* TaCo2Al5 (I4/mmm), (100) slab, 3.9 Å thick film: r2SCAN+rVV10 WF 4.53 eV
* BaPd5 (P6/mmm), (10-10) surface, ending in Pd over 2 Pd: r²SCAN WF 5.31 eV
* Zn2GeAs3 (Cc), (010) slab, top layer half a plane of Zn2As2, then ZnGeAs2: r²SCAN WF 4.40 eV
* ScTi3 (Pmmn), (001) surface, 20.9 Å film: HSE WF 3.37 eV
* Pd3B (Pnma), (010) slab, top layer Pd, then PdB: r²SCAN WF 4.30 eV
* tetragonal Fe2B (I4/mcm), (310) surface: r²SCAN WF 4.40 eV; vs measured: Fe2B (I4/mcm): work function 3.3 eV
* SrMg2Ir (Cmcm), (010) surface, ending in Sr over 2 Mg: r²SCAN WF 2.40 eV
* L12 NbRh3, (311) slab, 4.6 Å thick film: HSE WF 4.35 eV
* pyrite-type PdSb2, (110) slab, top layer Sb, then PdSb: r²SCAN WF 4.63 eV
* Ba2Au6AgZn (C2/m), (010) surface, 13.8 Å film: HSE WF 3.91 eV
* LiRh (P-6m2), (0001) slab, top layer half a plane of Li, then Rh: r²SCAN WF 2.33 eV
* VMn2NiP2 (Pmc21), (001) surface, ending in Mn over Ni: r²SCAN WF 3.76 eV